Calculated properties

At the r²SCAN level, Mg2PdPt5 (Pbam) shows a N_4d(E_F) of Pd in states/(eV·Pd atom) of 0.95 and a N_5d(E_F) of Pt in states/(eV·Pt atom) of 1.03.
According to r2SCAN+rVV10, tetragonal Na2WS4 (I-42m) has an energy above the convex hull of 37 meV per atom, a cohesive energy of the solid of 4.21 eV atom⁻¹, a density of 3.33 g/cc and a spin-orbit-corrected formation energy per atom of -0.925 eV atom⁻¹.
According to r2SCAN+rVV10, triclinic In3NbS6 (P1) has a ΔE_f of -0.9 eV atom⁻¹.
According to r²SCAN, hexagonal Mg3HfZr3 (P63/m) has a colour parameter L* of 80, an a* coordinate in CIELAB color space of -1, a CIE b* of -3 and a metric chroma C*_ab of 3.
According to r²SCAN, Mg4VN4 (P-1) has a net magnetic moment μ of 0.0 μB per atom.
At the revTPSS level, rhombohedral RuCuAl4 (R-3m) shows a ΔE_f of -0.2 eV atom⁻¹.
According to r2SCAN+rVV10, orthorhombic Ag3TcCl8 (C222) has a net magnetic moment μ of 0.2 μB per atom.
According to r²SCAN, cubic Rb2KInF6 (Fm-3m) has a K_0 of 38 GPa.
According to r2SCAN+rVV10, C8H8O3 (P-1) has a ΔE_f of -0.4 eV atom⁻¹.
At the r²SCAN level, Sn (I41/amd) shows a number of electrons in occupied 5s states per Sn atom of 1.6, an occupied Sn 5s band centre relative to E_F of -6.88 eV, a number of electrons in occupied 5p states per Sn atom of 2.4 and an occupied Sn 5p band centre relative to E_F of -3.23 eV.
According to r²SCAN, NaAl(AsO4)F (C2/c) (at 300 K) has a lattice thermal conductivity κ_L of an individual 100 nm crystallite along the a axis of 4.8 W/mK, an intragrain lattice thermal conductivity along b for a grain size of 100 nm of 4.5 W/mK and a phonon thermal conductivity in the c direction inside one 100 nm grain of 4.0 W/mK.
At the r2SCAN+U level, orthorhombic sodium tetrahydroxocuprate (Pna21) shows a Cu atomic magnetic moment μ(Cu) of 0.70 μ_B.
At the r2SCAN+rVV10 level, TlBiS (C2/m) shows a density of states N(E) averaged over approximately E_F ± 0.2 eV of 0.350 states/eV per atom.
At the r²SCAN level, hexagonal ZrIrSn (P-62m) shows a number of electrons in occupied 4d states per Zr atom of 3.0, an occupied Zr 4d band centre relative to E_F of -2.82 eV, a number of electrons in occupied 5d states per Ir atom of 8.1, an occupied Ir 5d band centre relative to E_F of -3.19 eV, a number of electrons in occupied 5s states per Sn atom of 1.3 and an occupied Sn 5s band centre relative to E_F of -8.64 eV.
At the r2SCAN+rVV10 level, rhombohedral SnP2Se6 (R3) shows a net magnetic moment μ of 0.0 μB per atom.
According to DFT-LDA, TiTa2Fe3 (P4/mmm) has an orbital moment m_orb of the most strongly magnetic element of 0.021 μ_B, a VRH Poisson's ratio of 0.366, a longitudinal wave velocity of the polycrystalline aggregate of 5.257 km s⁻¹, a transverse sound velocity v_t of the polycrystalline aggregate of 2.415 km s⁻¹ and a θ_D from the mean sound velocity of 344.6 K.
At the r2SCAN+rVV10 level, Bi2SbSe3 (P-3m1) shows an Im ε_inter at ħω = 3 eV of 33 and an Im ε_inter at ħω = 5 eV of 4.4.
According to r2SCAN+rVV10 with HSE06 band edges, an In(110) [I4/mmm] contact to BaI2(100) [Pnma] (remark: this method failed a lab check: a barrier's change between two metals on one substrate) has an n-type SBH of 1.35 eV and a p-type SBH of 2.55 eV.
At the BEEF-vdW level, CaMg (Pm-3m) (remark: without LO-TO splitting) shows a top zone-centre optical mode of 206 cm⁻¹.
According to r2SCAN+SOC, p-type transport in orthorhombic ordered Mg0.5Zn0.5Se (Pmc21) has a thermopower at 900 K for a doping level of 1e+18 cm⁻³ of 707 uV/K, a thermopower at 900 K for a doping level of 1e+19 cm⁻³ of 509 uV/K, a thermopower at 900 K for a doping level of 1e+20 cm⁻³ of 314 uV/K and a thermopower at 900 K for a doping level of 1e+21 cm⁻³ of 141 uV/K.
According to r²SCAN, orthorhombic YbPtGa (Pnma) has an average Bader volume per Yb atom of 15.4 Å3, an average Bader volume per Pt atom of 26.4 Å3 and an average Bader volume per Ga atom of 15.8 Å3.
According to r2SCAN+D3(BJ), AgSeSTaO7 (Ama2) (remark: doubtful) has an electron effective mass of 1.40 mₑ.
When BeSiN2 (Pna21) is measured, the density is 3.24 g/cm³ (298 K, X-ray). According to SCAN, orthorhombic beryllium silicon nitride (Pna21) has a density of 3.26 g/cc.
At the r²SCAN level, Cu2ZnGeTe3S (Cm) (+3.6% uniaxial strain along [010], other dimensions held) shows a lowest Γ-point phonon frequency excluding acoustic modes (imaginary reported as negative) of 61.80 cm⁻¹.
At the r2SCAN+U level, YMnW2O8 (P-1) shows a second-order elastic constant C24 of 10.8 GPa, a second-order elastic constant C25 of -16.5 GPa, a second-order elastic constant C26 of -5.7 GPa, a second-order elastic constant C34 of 10.0 GPa, a second-order elastic constant C35 of -0.2 GPa and a second-order elastic constant C36 of -1.5 GPa.
At the r²SCAN level, a (001)-oriented orthorhombic lithium hydrogen selenite surface (P212121) (O termination above H, from the bulk band edges) shows a surface ionization potential of 6.7 eV.
According to HSE, tetragonal Ba2Pb2P2O (I4/mmm) has a ΔE_f of -0.8 eV atom⁻¹.
According to r2SCAN+rVV10, monolayer SnSe on Zn(10-10) has an E_vac(with sheet) − E_vac(without sheet) of -0.204 eV.
At the r²SCAN level, hexagonal Ga5O7(OH) (P63mc) shows a ratio of bulk modulus to shear modulus of 2.38, a compressional wave velocity of 7.14 km s⁻¹, a transverse elastic wave velocity v_t of 3.71 km s⁻¹, an average sound speed v_avg of 4.15 km s⁻¹, a Debye temperature of 583 K and a minimum lattice thermal conductivity of 1.8 W/mK.
According to r²SCAN, hexagonal ordered Hf0.5Ti0.5B2 (P6/mmm) has a minimum B–B interatomic distance of 1.78 Å, a closest Ti–B contact distance of 2.39 Å and a closest Hf–B contact distance of 2.50 Å.
At the r2SCAN+SOC level, conduction-band electrons in triclinic C20H12FeN8Pt (P-1) (remark: The undoped crystal's own electrons and holes change the coefficient by 10 μV/K or more up to 10¹⁸ per cm³ at 900 K, and the second set's often at heavier doping and lower temperature too. Those values hang on the gap, and on giving electrons and holes the same relaxation time. r2SCAN usually makes a gap too narrow; The electrons are so heavy that they may hop rather than move in bands, which the calculation assumes) shows a thermopower at 900 K for a doping level of 1e+18 cm⁻³ of -675 uV/K, a thermopower at 900 K for a doping level of 1e+19 cm⁻³ of -546 uV/K, a thermopower at 900 K for a doping level of 1e+20 cm⁻³ of -348 uV/K and a thermopower at 900 K for a doping level of 1e+21 cm⁻³ of -136 uV/K.
According to r2SCAN+rVV10, orthorhombic RbAgMnTe2 (Cmme) has an energy above the convex hull of 41 meV per atom, a cohesive energy of the solid of 3.18 eV atom⁻¹, a density of 5.22 g/cc and a spin-orbit-corrected formation energy per atom of -0.680 eV atom⁻¹.